First-principles data

| Formula | Space group | Method | Result |
|---|---|---|---|
| Rh3Ir5 | I-4m2, No. 119 | DFT (PBEsol) | unit cell volume 221.5 Å³; number of formula units Z 2; volume per atom 13.84 Å³ |
| Ti(CO3)2 | R-3, No. 148 | DFT (r2SCAN) | volume of the unit cell (hexagonal axes, Z = 3) 316.2 Å³; volume per atom 11.71 Å³ |
| Lu4Co7Ge6 | Im-3m | DFT (PBE) | unit cell volume (Z = 2) 514.1 Å³ |
| AgNiO2 | C2/c, No. 15 | DFT (r2SCAN) | unit cell volume 182.2 Å³; number of atoms in the cell 16 |
| RbReF6 | R-3m, No. 166 | DFT (r2SCAN) | conventional cell volume (hexagonal axes) 397.2 Å³; number of formula units Z 3 |
| PtAuPb2 | P-3m1 | WC | unit-cell volume 93.96 Å³; number of atoms in the cell 4 |
| MgYAu2Cd2 | P-3m1, No. 164 | AM05 | unit cell volume 123.7 Å³; number of atoms in the cell 6 |
| BaCaAu2Ge2 | P-3m1 | DFT (r2SCAN) | unit cell volume 145.3 Å³; number of formula units Z 1 |
| FrTl2Cl3 | I4/mmm, No. 139 | DFT (r2SCAN) | unit cell volume 453.6 Å³; number of atoms in the cell 12 |
| Ni6In2Sn3Sb | Pmm2, No. 25 | PET-OMat-S (machine-learned potential) | unit cell volume (12 atoms) 209.5 Å³ |
| Pt3Tl2 | P63/mmc, No. 194 | DFT (r2SCAN) | unit cell volume (20 atoms) 392.8 Å³; volume per atom 19.64 Å³ |
| NaLiMg3Sn2 | Ima2, No. 46 | DFT (r2SCAN) | volume of the conventional unit cell (28 atoms) 661.6 Å³ |